We ran r2SCAN+U on CuNi2IrO6 (R3) (at a temperature of 600 K) and found that its ω at 50% κ_ph accumulation (100 nm grains) is 82 1/cm and its ω at 90% κ_ph accumulation (100 nm grains) is 190 1/cm.

We ran r2SCAN+U on Mn3WO6 (R-3) (at 300 K) and found that its ω at 50% κ_ph accumulation (100 nm grains) is 58 1/cm and its ω at 90% κ_ph accumulation (100 nm grains) is 237 1/cm.

We ran r2SCAN+rVV10 on rubidium trisulfide (Rb2S3) (Cmc2_1) (at a temperature of 300 K) and found that its ω at 50% κ_ph accumulation (100 nm grains) is 35 1/cm and its ω at 90% κ_ph accumulation (100 nm grains) is 75 1/cm.

We ran r²SCAN on CaPdF6 (P-31c) (at a temperature of 300 K) and found that its ω at 50% κ_ph accumulation (100 nm grains) is 46 1/cm and its ω at 90% κ_ph accumulation (100 nm grains) is 249 1/cm.

We ran r²SCAN on PrYbS3 (Cmcm) (at 600 K) and found that its ω at 50% κ_ph accumulation (100 nm grains) is 59 1/cm and its ω at 90% κ_ph accumulation (100 nm grains) is 137 1/cm.

We ran r²SCAN on calcite CaCO3 (R-3c) (at 300 K) and found that its ω at 90% κ_ph accumulation (100 nm grains) is 262 1/cm.

We ran r²SCAN on Ni7PtSi8 (P-1) (at 300 K) and found that its ω at 50% κ_ph accumulation (100 nm grains) is 67 1/cm and its ω at 90% κ_ph accumulation (100 nm grains) is 145 1/cm.

We ran r2SCAN+U on Ni2NbBO6 (Pnma) (at a temperature of 600 K) and found that its ω at 50% κ_ph accumulation (100 nm grains) is 85 1/cm and its ω at 90% κ_ph accumulation (100 nm grains) is 211 1/cm.

We ran r2SCAN+U on cubic perovskite rubidium manganese trifluoride (at a temperature of 300 K) and found that its ω at 50% κ_ph accumulation (100 nm grains) is 123 1/cm and its ω at 90% κ_ph accumulation (100 nm grains) is 275 1/cm.

We ran r2SCAN+U on Y2NiRhO6 (P2_1/c) (at a temperature of 300 K) and found that its ω at 50% κ_ph accumulation (100 nm grains) is 82 1/cm and its ω at 90% κ_ph accumulation (100 nm grains) is 239 1/cm.

When potassium calcium bromide (KCaBr3) (Pnma) (at a temperature of 300 K) is calculated with r2SCAN+rVV10, the ω at 50% κ_ph accumulation (100 nm grains) is 50 1/cm and the ω at 90% κ_ph accumulation (100 nm grains) is 139 1/cm.

When huntite-type erbium aluminum borate (at a temperature of 600 K) is calculated with r²SCAN, the ω at 50% κ_ph accumulation (100 nm grains) is 141 1/cm and the ω at 90% κ_ph accumulation (100 nm grains) is 401 1/cm.

When strontium metasilicate (SrSiO3) (Pna2_1) (at a temperature of 300 K) is calculated with r²SCAN, the ω at 50% κ_ph accumulation (100 nm grains) is 60 1/cm and the ω at 90% κ_ph accumulation (100 nm grains) is 417 1/cm.

When strontium borophosphate (SrBPO5) (P3_121) (at a temperature of 300 K) is calculated with r²SCAN, the ω at 50% κ_ph accumulation (100 nm grains) is 182 1/cm and the ω at 90% κ_ph accumulation (100 nm grains) is 678 1/cm.

We ran r2SCAN+rVV10 on Pd2SnO6 (C2/m) (at a temperature of 600 K) and found that its ω at 50% κ_ph accumulation (100 nm grains) is 148 1/cm and its ω at 90% κ_ph accumulation (100 nm grains) is 254 1/cm.

We ran r²SCAN on strontium pyrotantalate (Sr2Ta2O7) (C2/m) (at a temperature of 300 K) and found that its ω at 50% κ_ph accumulation (100 nm grains) is 53 1/cm and its ω at 90% κ_ph accumulation (100 nm grains) is 273 1/cm.

We ran r2SCAN+rVV10 on Ho2MgSe4 spinel (at a temperature of 600 K) and found that its ω at 50% κ_ph accumulation (100 nm grains) is 39 1/cm and its ω at 90% κ_ph accumulation (100 nm grains) is 105 1/cm.

When NaNbO2 (P63/mmc) (at 300 K) is calculated with r²SCAN, the ω at 50% κ_ph accumulation (100 nm grains) is 173 1/cm and the ω at 90% κ_ph accumulation (100 nm grains) is 295 1/cm.

When ZnMnCr2O6 (R3) (at 300 K) is calculated with r2SCAN+U, the ω at 50% κ_ph accumulation (100 nm grains) is 106 1/cm and the ω at 90% κ_ph accumulation (100 nm grains) is 279 1/cm.

When Sm2(CN2)3 (C2/m) (at a temperature of 600 K) is calculated with r²SCAN, the ω at 50% κ_ph accumulation (100 nm grains) is 76 1/cm.

When monoclinic Li2Co(SO4)2 (at a temperature of 300 K) is calculated with r2SCAN+U, the ω at 50% κ_ph accumulation (100 nm grains) is 73 1/cm and the ω at 90% κ_ph accumulation (100 nm grains) is 176 1/cm.

When SrBe2N2 (I4/mcm) (at a temperature of 600 K) is calculated with r²SCAN, the ω at 50% κ_ph accumulation (100 nm grains) is 333 1/cm and the ω at 90% κ_ph accumulation (100 nm grains) is 594 1/cm.

When Co2FeSnO6 (R3) (at a temperature of 600 K) is calculated with r2SCAN+U, the ω at 50% κ_ph accumulation (100 nm grains) is 96 1/cm and the ω at 90% κ_ph accumulation (100 nm grains) is 215 1/cm.

When SbAsTe3 (C2/m) (at a temperature of 300 K) is calculated with r2SCAN+rVV10, the ω at 50% κ_ph accumulation (100 nm grains) is 34 1/cm and the ω at 90% κ_ph accumulation (100 nm grains) is 99 1/cm.

When ZnIn2SnO6 (R3) (at a temperature of 300 K) is calculated with r²SCAN, the ω at 50% κ_ph accumulation (100 nm grains) is 75 1/cm and the ω at 90% κ_ph accumulation (100 nm grains) is 183 1/cm.

When UO3 (P212121) (at 300 K) is calculated with r²SCAN, the ω at 50% κ_ph accumulation (100 nm grains) is 60 1/cm and the ω at 90% κ_ph accumulation (100 nm grains) is 331 1/cm.

We ran r2SCAN+rVV10 on Pt2Te3 (R-3m) (at a temperature of 600 K) and found that its ω at 50% κ_ph accumulation (100 nm grains) is 58 1/cm and its ω at 90% κ_ph accumulation (100 nm grains) is 94 1/cm.

We ran r2SCAN+U on Ni2ScSbO6 (R3) (at a temperature of 300 K) and found that its ω at 50% κ_ph accumulation (100 nm grains) is 101 1/cm and its ω at 90% κ_ph accumulation (100 nm grains) is 221 1/cm.

When cadmium diarsenide (CdAs2) (P4_12_12) (at a temperature of 600 K) is calculated with r2SCAN+rVV10, the ω at 50% κ_ph accumulation (100 nm grains) is 33 1/cm and the ω at 90% κ_ph accumulation (100 nm grains) is 96 1/cm.

We ran r2SCAN+rVV10 on SiTe (Cmc21) (at 300 K) and found that its ω at 50% κ_ph accumulation (100 nm grains) is 71 1/cm and its ω at 90% κ_ph accumulation (100 nm grains) is 255 1/cm.

We ran r²SCAN on LiBeP (P4/nmm) (at a temperature of 600 K) and found that its ω at 50% κ_ph accumulation (100 nm grains) is 152 1/cm and its ω at 90% κ_ph accumulation (100 nm grains) is 312 1/cm.

We ran r²SCAN on Ba2GaTaO6 (Fm-3m) (at a temperature of 600 K) and found that its ω at 50% κ_ph accumulation (100 nm grains) is 110 1/cm and its ω at 90% κ_ph accumulation (100 nm grains) is 347 1/cm.